Calculated properties

## ZrCu2In (space group Fm-3m), at 2 GPa
PET-OMAD-S (machine-learned potential) results
wavenumber of the lowest-lying optical phonon at the Brillouin zone centre (negative if imaginary): 135.8 cm⁻¹
average linear thermal expansion coefficient at 300 K: 13.37 ppm/°C
Grüneisen γ(300 K): 2.044
isobaric heat capacity at 300 K: 98.04 J/(mol K)
standard entropy at 298.15 K: 147.56 J/(mol K)

## CuSbAs₂ (space group I4̄2d, #122)
r²SCAN+rVV10 results
hull distance: 67 meV atom⁻¹
E_coh: 3.20 eV atom⁻¹
N(EF): 0.09 per eV per atom
Sommerfeld constant without mass enhancement: 0.84 mJ/(mol K²)
theoretical density: 5.83 g cm⁻³
formation enthalpy with spin-orbit coupling: 0.062 eV atom⁻¹